First-principles data

GFN1-xTB (tight binding) gives W2Mo2SSe7 [Pm] (+4.5% (001) biaxial strain) a m_h* (harmonic average over directions) of 0.550 mₑ, an E(ε) − E(0) of 40.42 meV atom⁻¹ and a ⟨σ_∥⟩ (tension positive) of 7.034 GPa. DFT-r2SCAN gives RaNi2GeP [P4/nmm] a K_0 of 69 GPa. DFT-PBEsol gives ScInAlN3 [P3m1] a ΔE_f of -1.01 eV atom⁻¹. DFT-r2SCAN gives PaTcBN [P4/nmm] (remark: the magnetic order is undecided) a largest atomic magnetic moment of 0.07 μB, a volume magnetization μ_0M of 0.04 T, an absolute value of the spin polarization at E_F of 5 % and a lowest energy among non-FM spin configurations, referenced to FM of 0.0 meV per magnetic atom.